1. Sr5La5CuNi4O20 (space group P1): r2SCAN meta-GGA conventional cell volume (Z = 1) 453.6 Å³, volume per atom 12.96 Å³